Simulation summary

| crystal | symmetry | case | theory | result |
|---|---|---|---|---|
| MnAlTe4 | P2/m | sheet, 2 layers | r2SCAN+rVV10 | cleavage energy 0.4 J/m2 |
| MnSn | P6/mmm | - | r2SCAN | largest atomic moment 3.54 μB; magnetisation 0.00 T; size of the spin polarisation at Fermi level 0.00 %; lead of parallel spins over the best other order -45 meV per magnetic atom |
| celestine (O4SSr) | - | (100) facet, O-terminated, with S, 2 O and Sr beneath, from the bulk band edges | r2SCAN | surface electron affinity 2.4 eV |
| InMo3Se3 | P63/m, #176 | - | r2SCAN+rVV10 | states at the Fermi level 0.015 per eV per atom |
| N14Th13 | R-3m, #166 | - | r2SCAN | magnetic moment 0.0 μB/atom |
| O8Te3Zn2 | C2/c, #15 | CB electrons | HSE06+SOC | highest power factor over relaxation time (300 K) 19 ×10¹⁰ W/(m K² s); highest power factor over relaxation time (600 K) 26 ×10¹⁰ W/(m K² s); highest power factor over relaxation time (900 K) 29 ×10¹⁰ W/(m K² s) |
| Fr3RbTe2O8 | P-3m1 | - | r2SCAN | electron density of states mass 0.50 m_e; effective density of conduction states at 300 K 8.9e+18 per cm³; distance to the next conduction band 0.94 eV; hole mass 9.0 m_e; hole density of states mass 11 m_e; effective density of valence states at 300 K 8.8e+20 per cm³ |
| BaScCo4P4 | P4/mmm | - | r2SCAN | reflectance (450 nm) 38 %; reflectance (550 nm) 40 %; reflectance (633 nm) 41 %; reflectance (650 nm) 43 % |
| Sc2FeRuIn2 | Amm2 | +3.6% uniaxial strain along [100], other dimensions held | SOGGA | calculated band gap 0.0 eV |
| CaFe2O4-type BaDy2O4 | - | at T = 300 K | r2SCAN | lattice thermal conductivity (a) 4.3 W/(m K); lattice thermal conductivity (b) 9.2 W/(m K); lattice thermal conductivity (c) 3.9 W/(m K) |
| CrO4Ta | I41md, #109 | - | r2SCAN+rVV10 | lowest optical vibration at Γ 111 cm⁻¹ |
| MnNb6Ru | I4/mmm, #139 | - | r2SCAN | states at the Fermi level 0.65 per eV per atom |
| BaCa3Pd | Pm-3m, #221 | - | PET-OMat-S (machine-learned potential) | shear modulus (Hill average) 12.18 GPa; Young's modulus (Hill average) 31.05 GPa; elastic constant C11 46.61 GPa; elastic constant C12 11.08 GPa; elastic constant C44 9.43 GPa; Poisson's ratio (Hill average) 0.274 |
| InP (111)A with a Li2Te (111) overlayer, lattice match 3 | - | - | r2SCAN+rVV10 with HSE06 band edges | valence offset (film less substrate) -0.881 eV; conduction offset (film less substrate) 0.657 eV |
| Cu2S | Pnma, #62 | - | r2SCAN | elastic constant (C11) 76.6 GPa; elastic constant (C12) 16.2 GPa; elastic constant (C13) 53.8 GPa; elastic constant (C22) 154 GPa; elastic constant (C23) 73.3 GPa; elastic constant (C33) 161 GPa |
| CuF6Si | P-31c, #163 | at the lattice parameters of CuGeF6 | r2SCAN | largest spin moment on one atom 0.834 μB |